Calculations on Ge2SbSe3 [No. 11] with r2SCAN+rVV10 yield a formation energy of -0.1 eV/atom. Calculations on PtSe4 [P21/c] with PET-MAD-S 1.6 (machine-learned potential) (remark: doubtful: it includes the strain energy of another functional's geometry) yield a formation energy of -0.2 eV/atom. With r²SCAN, we obtain for La4O4SeS2 [No. 38] a formation energy of -3.1 eV/atom. With r²SCAN, we obtain for face-centered cubic Pa (without spin polarization) a formation energy of 0.0 eV/atom.